First-principles data

amorphous (HfO₂)₀.₈₈₃(Y₂O₃)₀.₀₆₄(SiO₂)₀.₀₅₃ by r2SCAN+rVV10 (remark: a learned potential made the glass) → mass density ρm 8.610 g cm⁻³, E-modulus 143.348 GPa, average cation CN 6.284, average bond length 2.113 Å, per-atom formation energy -3.706 eV per atom
calcium peroxide [I4/mmm, no. 139] by r²SCAN → mass per unit volume 3.33 g cm⁻³ [lab value: density = 3.23 g/cm³]
amorphous Hf91Al9 oxide by r2SCAN+rVV10 (remark: a learned potential made the glass) → mass density ρm 8.884 g cm⁻³, E-modulus 141.003 GPa, average cation CN 6.129, average bond length 2.079 Å, per-atom formation energy -3.675 eV per atom
amorphous W₆₆Co₃₄ by r²SCAN (remark: a learned potential made the glass) → mass density ρm 16.421 g cm⁻³, mean number of nearest neighbours 12.63, average bond length 2.741 Å, per-atom formation energy 0.336 eV per atom
chalcopyrite ZnGeSb₂ by GGA-PBEsol → mass per unit volume 5.64 g cm⁻³, energy relative to competing phases 24 meV atom⁻¹, electronic DOS g(EF) 0.01 per eV per atom
CaMgZnAs₂ [P3m1, no. 156] by r²SCAN → mass per unit volume 4.23 g cm⁻³, energy relative to competing phases -2 meV atom⁻¹, E_coh per atom 3.18 eV per atom
ScAs₃Se₆ [R3, no. 146] by r2SCAN+rVV10 → mass per unit volume 4.21 g cm⁻³, energy relative to competing phases 80 meV atom⁻¹, E_coh per atom 3.48 eV per atom
Sc₅TiPt₆ [Immm, no. 71] by r²SCAN → mass per unit volume 11.4 g cm⁻³
Ti4NbCN4 [P63/mmc] by r²SCAN → mass per unit volume 5.94 g cm⁻³, energy relative to competing phases 47 meV atom⁻¹, E_coh per atom 6.83 eV per atom, electronic DOS g(EF) 0.45 per eV per atom
Ba₂Sn₃Sb₆ [Pnma, no. 62] by r2SCAN+rVV10 → mass per unit volume 6.11 g cm⁻³, energy relative to competing phases -7 meV atom⁻¹, E_coh per atom 3.40 eV per atom
CsPbF₅ [Imma, no. 74] by r²SCAN → mass per unit volume 4.73 g cm⁻³
Be₃TaN₃ [P6₃/mmc, no. 194] by r²SCAN → mass per unit volume 7.48 g cm⁻³, energy relative to competing phases 36 meV atom⁻¹, E_coh per atom 6.04 eV per atom
monoclinic tantalum ditelluride [C2/m, no. 12], spin polarization neglected by r2SCAN+rVV10 → mass per unit volume 9.04 g cm⁻³, E_coh per atom 4.88 eV per atom, electronic DOS g(EF) 0.342 per eV per atom [lab value: TaTe2 (C2/m): density = 9.4 g/cm³]
CaMoN3 [C2/m] by r²SCAN → mass per unit volume 4.23 g cm⁻³, energy relative to competing phases 115 meV atom⁻¹, E_coh per atom 5.17 eV per atom
Y2Ge [Cmcm] by r2SCAN+rVV10 → mass per unit volume 5.28 g cm⁻³, energy relative to competing phases 80 meV atom⁻¹, E_coh per atom 5.01 eV per atom, electronic DOS g(EF) 0.27 per eV per atom
amorphous (HfO₂)₀.₆₄(TiO₂)₀.₃₆ by r2SCAN+rVV10 (remark: a learned potential made the glass) → dens. 7.60 g cm⁻³
GeSi₄ [I4₁/a, no. 88] by r²SCAN → mass per unit volume 2.99 g cm⁻³, energy relative to competing phases 4 meV atom⁻¹, E_coh per atom 4.51 eV per atom
Sr₁₀Ni₅O₁₉ [Immm, no. 71] by r2SCAN+U → mass per unit volume 5.46 g cm⁻³, energy relative to competing phases 25 meV atom⁻¹, electronic DOS g(EF) 0.29 per eV per atom
Fe₄Ni₅ [Immm, no. 71] by r²SCAN → mass per unit volume 8.49 g cm⁻³
Ta₄N₅ [I4/m, no. 87] by r2SCAN+rVV10 → mass per unit volume 13.19 g cm⁻³, energy relative to competing phases 40 meV atom⁻¹, E_coh per atom 7.66 eV per atom, electronic DOS g(EF) 0.16 per eV per atom
CuAlTeS [Cc, no. 9] by r²SCAN → mass per unit volume 4.62 g cm⁻³, energy relative to competing phases 45 meV atom⁻¹, E_coh per atom 3.83 eV per atom
Pd₅Cd₅Sb [I4mm, no. 107] by r2SCAN+rVV10 → mass per unit volume 10.33 g cm⁻³, energy relative to competing phases 50 meV atom⁻¹, E_coh per atom 3.27 eV per atom, electronic DOS g(EF) 0.32 per eV per atom
amorphous Ge₃₅Te₆₅ by r2SCAN+rVV10 (remark: a learned potential made the glass) → mass density ρm 5.443 g cm⁻³, E-modulus 24.405 GPa, mean number of nearest neighbours 2.737, average bond length 2.684 Å, per-atom formation energy 0.056 eV per atom
amorphous (B₂O₃)₀.₆₉(Na₂O)₀.₂₁(Al₂O₃)₀.₁ by r2SCAN+rVV10 (remark: a learned potential made the glass) → mass density ρm 2.156 g cm⁻³, E-modulus 43.426 GPa, average cation CN 3.786, average bond length 1.761 Å, per-atom formation energy -2.586 eV per atom